We ran DFT (r2SCAN) on La3 Mg1 Sb5 (P63/mcm) and found that its total magnetic moment is 0.00 μB per formula unit.
We ran DFT (r2SCAN) on Cs5SiBiAs2 (Pnma) and found that its magnetic moment is 0.00 μB per formula unit.
When Ba2 Fe1 La1 O6 (Fm-3m) is calculated with DFT (r2SCAN) (remark: not the ground state), the net magnetic moment is 3.0 μB/formula unit.
We ran DFT (r2SCAN) on Li2 O9 Ti4 (P-3c1) and found that its total magnetic moment is 0.00 μB per formula unit.
We ran rev-vdW-DF2 on Cl6 Ir1 Tl1 (R-3m) and found that its total magnetic moment is 0.00 μB per formula unit.
When Al3 Cu1 Hf2 (P63/mmc) is calculated with DFT (r2SCAN), the total spin moment per formula unit is 1.20 μB.
When B1 Co2 (I4/mcm) is calculated with revPBE, the total spin moment per formula unit is 2.20 μB.
When HfZr7O16 (I-4m2) is calculated with DFT (r2SCAN), the magnetic moment per formula unit is 0.00 μB.